Task: estimate the AFQMC on the volume (with the RPA's size correction) result for monoclinic GaLiAs2O7 (C2).
Answer: auxiliary-field QMC bulk modulus B 116.4 GPa, V_0 (AFQMC) 11.29 A^3/atom and auxiliary-field quantum Monte Carlo correction to the volume -0.1 %

Task: estimate the r²SCAN result for cubic BiBaF7 (Pa-3).
Answer: shear modulus G 22.4 GPa, Young's modulus 58.5 GPa, Poisson's ratio (μ) 0.31, mass density 6.27 g cm⁻³, inverse volume compressibility 50.7 GPa and universal anisotropy index (5G_V/G_R + K_V/K_R − 6) 0.95

Q: What does r²SCAN give for SrMg7Zn5 (Imm2)?
A: The imaginary part of the interband dielectric function at 3 eV is 7.4 and the imaginary part of the interband dielectric function at 5 eV is 1.8.

Q: What does r2SCAN+SOC give for Sc4As3Te (Cmmm)?
A: The E_form is -1.57 eV per atom.

Q: What does r2SCAN+rVV10 give for orthorhombic Bi2Ni (Pnma)?
A: The C_abs/V of a small sphere in water (400–700 nm) is 12 μm²/μm³ and the C_abs/V of a small sphere in water (700–1350 nm) is 3.8 μm²/μm³.

Task: estimate the r2SCAN + SOC result for 3R-tungsten disulfide (R3m) (remark: The undoped crystal's own electrons and holes change the coefficient by 10 μV/K or more up to 10¹⁸ per cm³ at 900 K, and the second set's often at heavier doping and lower temperature too. Those values hang on the gap, and on giving electrons and holes the same relaxation time. r2SCAN usually makes a gap too narrow. HSE06 gives these bands a gap of 1.45 eV).
Answer: intrinsic conductivity normalised by the relaxation time τ at 600 K 0.00023 ×10¹⁸ per Ω m s and intrinsic conductivity normalised by the relaxation time τ at 900 K 0.013 ×10¹⁸ per Ω m s

Q: What does HSE06 + SOC give for conduction electrons in orthorhombic Cd2HgO3 (Imm2)?
A: The (PF/τ)_max (600 K) is 2.8 ×10¹⁰ W/(m K² s) and the (PF/τ)_max (900 K) is 5.8 ×10¹⁰ W/(m K² s).

Q: What does r²SCAN give for monoclinic niobium dioxide (P2/c)?
A: The average atomic basin volume of oxygen from Bader analysis is 12.3 Å^3.